Computed values

Task: estimate the DD-RSH-CAM result for V_S in barium disulfide (space group C2/c, no. 15).
Answer: transition level above valence band (0/-4) 2.54 eV and transition level below conduction band (0/-4) 0.93 eV

Task: estimate the HSE06 result for Cu on K's site in KCu2NbSe4 (space group Ama2).
Answer: transition level above valence band (0/-1) 2.19 eV and transition level below conduction band (0/-1) 0.02 eV

Task: estimate the HSE06 result for Zn on Si's site in orthorhombic ZnSiN2 (space group Pna21).
Answer: transition level above valence band (+3/+2) 0.02 eV, transition level below conduction band (+3/+2) 4.81 eV, transition level above valence band (+2/+1) 0.37 eV, transition level below conduction band (+2/+1) 4.46 eV, transition level above valence band (+1/0) 0.76 eV and transition level below conduction band (+1/0) 4.07 eV

Task: estimate the HSE06 result for interstitial Rb in RbHSO4 (space group Pc) (remark: further charges may be stable).
Answer: transition level above valence band (+1/0) 6.16 eV and transition level below conduction band (+1/0) 1.20 eV

Task: estimate the r2SCAN+rVV10 with HSE06 band edges result for O_P in In3AsP2 (space group Cc, no. 9) (Wyckoff position 4a (0.38, 0.42, 0.13)).
Answer: transition level above valence band (+1/0) 0.98 eV and transition level below conduction band (+1/0) 0.08 eV

Task: estimate the HSE06 result for interstitial Se in Zn3SeS2 (space group Cc).
Answer: transition level above valence band (+2/+1) 0.37 eV, transition level below conduction band (+2/+1) 2.62 eV, transition level above valence band (+1/0) 0.61 eV and transition level below conduction band (+1/0) 2.37 eV

Q: What does r2SCAN with HSE06 band edges give for H_i in BaSc2Si3O10 (space group P21/m, no. 11)?
A: The transition level above valence band (+1/-1) is 4.25 eV and the transition level below conduction band (+1/-1) is 2.59 eV.

Task: estimate the HSE06 result for O_i in β-gallium sesquioxide (remark: further charges may be stable).
Answer: transition level above valence band (0/-2) 3.38 eV and transition level below conduction band (0/-2) 0.83 eV

Q: What does r2SCAN with HSE06 band edges give for Mg_Sn in MgSn2O3 (space group Pnma, no. 62) (Wyckoff site 4c, atomic coordinates 0.27, 0.25, 0.5) (remark: further charges may be stable)?
A: The transition level above valence band (0/-2) is 1.33 eV and the transition level below conduction band (0/-2) is 0.29 eV.

Task: estimate the DD-RSH-CAM result for N on S's site in CuInSiS4 (space group I-4).
Answer: transition level above valence band (0/-1) 2.25 eV and transition level below conduction band (0/-1) 1.14 eV

Task: estimate the HSE06 result for Se_i in TeSe2 (space group R-3m, no. 166).
Answer: transition level above valence band (+2/+1) 0.41 eV, transition level below conduction band (+2/+1) 0.00 eV, transition level above valence band (+1/0) 0.41 eV and transition level below conduction band (+1/0) 0.00 eV

Q: What does r2SCAN give for the Mo_W-N_Se associate in 2H-tungsten(IV) selenide (remark: at or just beyond a band edge in HSE06)?
A: The transition level above valence band (+1/0) is -0.10 eV.